Calculated properties

formula & symmetry & system & method & result \\
\hline
triclinic Na2HfGe2O7 & P-1 & - & r²SCAN & electron density of states mass 0.45 m_e; effective density of conduction states at 300 K 7.6e+18 per cm³; distance to the next conduction band 1.38 eV; hole mass 5.3 m_e; hole density of states mass 7.8 m_e; effective density of valence states at 300 K 5.4e+20 per cm³ \\
trigonal AgScSe2 & P-3m1 & substitutional strontium on the silver site & r2SCAN with HSE06 band edges & transition level above valence band (+1/0) 1.50 eV; transition level below conduction band (+1/0) 0.02 eV \\
β-SeCl4 & - & - & PBEsol & calculated band gap 3.05 eV \\
tetragonal MgAgAs & P4/nmm & fixed MgAgSb cell & HSE06 & lowest optical phonon at the zone centre (negative if imaginary) -62.48 cm⁻¹ \\
tetragonal Zr2MoAg & P4/mmm & - & PBEsol & lowest optical phonon at the zone centre (negative if imaginary) 99.16 cm⁻¹; resistivity from phonons at 300 K (in the basal plane) 30.05 μΩ cm; resistivity from phonons at 300 K (along c) 21.95 μΩ cm; electron-phonon coupling constant λ 0.560; electrons' mean free path at 300 K 4.481 nm \\
tetragonal BaAg3Ge & I4mm & - & PBEsol & energy of formation -0.25 eV/atom \\
monoclinic Ag4AuSn & C2 & -1.2% axial strain in the [001] direction & PBEsol & lowest optical phonon at the zone centre (negative if imaginary) 65.21 cm⁻¹ \\
triclinic C3H10N10O & P-1 & - & r2SCAN+rVV10 & mean Bader basin volume (C) 6.2 Å³; mean Bader basin volume (H) 3.7 Å³; mean Bader basin volume (O) 14.3 Å³; mean Bader basin volume (N) 13.3 Å³ \\